First-principles data

Formula; Space group; Theory; Remark; Result
RbKZnTe; F-43m, #216; DFT-PBEsol; without LO-TO splitting; highest Γ-point phonon frequency 106 cm^-1
Sc4Co2Ag; R-3m; DFT (r2SCAN); -; calculated E_g 0.00 eV
Rb3La3PaSe8; R-3m, #166; r²SCAN+rVV10; -; "modulus of rigidity 18.5 GPa; Young's modulus 46.4 GPa; lateral contraction ratio ν 0.25; crystallographic density D_x 4.81 g/cc; bulk modulus 30.6 GPa; universal anisotropy 0.69"
ScNbCr4; F-43m, #216; DFT (r2SCAN); -; "modulus of rigidity 60.7 GPa; Young's modulus 134 GPa; lateral contraction ratio ν 0.11; crystallographic density D_x 6.41 g/cc; universal anisotropy 0.06"
lithium hexahydridoplatinate(IV); Fm-3m, #225; r²SCAN+SOC; -; "valence-band spin splitting 0.00 meV; valence-band spin-splitting coefficient α 0.00 eV Å; spin splitting of the conduction band 0.00 meV; CB spin-splitting coefficient α 0.00 eV Å"
indium monosulfide; R-3m, #166; r²SCAN+SOC; -; "undoped electrical conductivity over relaxation time along the a axis at 600 K 2.7e-05 ×10¹⁸ per Ω m s; undoped electrical conductivity over relaxation time along the a axis at 900 K 0.0023 ×10¹⁸ per Ω m s; relaxation-time-normalized electrical conductivity of the undoped crystal parallel to the c axis at 600 K 5.8e-05 ×10¹⁸ per Ω m s; relaxation-time-normalized electrical conductivity of the undoped crystal parallel to the c axis at 900 K 0.0047 ×10¹⁸ per Ω m s"
SrMo2H8; Cm, #8; DFT (r2SCAN); -; "nearest-neighbour Mo–H distance 1.72 Å; nearest-neighbour Sr–H distance 2.39 Å"
CuMgF6; P312, #149; r²SCAN+SOC; -; "copper orbital moment m_orb for the [−0.64 0 1] spin direction 0.020 Bohr magnetons; Cu orbital moment for magnetization along [120] 0.019 Bohr magnetons"
Ca2CrO4; I4/mmm; WC; -; "electronic density of states near the Fermi level (within about 0.2 eV) 0.350 states/eV per atom; spin polarization near the Fermi level 89.87 %; max. atomic spin moment m_s 1.680 Bohr magnetons"
Ca3Mg7Al2; R-3m; DFT (r2SCAN); -; ρλ product along the least favorable axis 23.3 ×10⁻¹⁶ Ω m²
Ag(001) on a Ta-terminated TaB2(0001) substrate; -; r²SCAN+rVV10; -; "interfacial cleavage energy 3.21 J/m^2; work of adhesion (limited to the metal's work of cohesion) 2.59 J/m^2; Young's contact angle 0 °; interfacial separation 2.32 Å"
Ag2GeSeS2; Cmc21, #36; DFT (r2SCAN); -; "clamped-ion dielectric permittivity ε(∞) 7.89; lattice contribution to the permittivity ε_latt 3.09; real part of the refractive index 2.81; birefringence 0.268; reflectance in the transparent region below the gap 0.225; optical polarizability 23.5 Å³ per formula unit"